[r2SCAN] Sr2ZnGe3 (Fmmm): imaginary part of the interband dielectric function at 3 eV = 13, imaginary part of the interband dielectric function at 5 eV = 7.6
[r2SCAN] tetragonal Zr₁₀RhSnSb₄ (I422, #97): imaginary part of the interband dielectric function at 3 eV = 11, imaginary part of the interband dielectric function at 5 eV = 9.9
[r2SCAN] La2Cu3AuGa4 (P-4m2): imaginary part of the interband dielectric function at 3 eV = 7.6, imaginary part of the interband dielectric function at 5 eV = 8.9
[r2SCAN] orthorhombic ZrAsSe (Immm, #71): imaginary part of the interband dielectric function at 3 eV = 13, imaginary part of the interband dielectric function at 5 eV = 12
[r2SCAN] tetragonal La₅Cu₄Zn (P4/mmm, #123): imaginary part of the interband dielectric function at 3 eV = 8.4, imaginary part of the interband dielectric function at 5 eV = 7.4
[r2SCAN] orthorhombic Y₂Ga₂Sn (Cmmm, #65): imaginary part of the interband dielectric function at 3 eV = 16, imaginary part of the interband dielectric function at 5 eV = 8.3
[r2SCAN] orthorhombic MgPt₈In₂ (Immm, #71): imaginary part of the interband dielectric function at 0.5 eV = 83, imaginary part of the interband dielectric function at 0.75 eV = 55, imaginary part of the interband dielectric function at 1 eV = 46, imaginary part of the interband dielectric function at 1.25 eV = 39, imaginary part of the interband dielectric function at 1.5 eV = 30, imaginary part of the interband dielectric function at 2 eV = 22
[r2SCAN] rhombohedral Hf₃Pt₄ (R-3, #148): imaginary part of the interband dielectric function at 0.5 eV = 74, imaginary part of the interband dielectric function at 0.75 eV = 56, imaginary part of the interband dielectric function at 1 eV = 40, imaginary part of the interband dielectric function at 1.25 eV = 29, imaginary part of the interband dielectric function at 1.5 eV = 25, imaginary part of the interband dielectric function at 2 eV = 20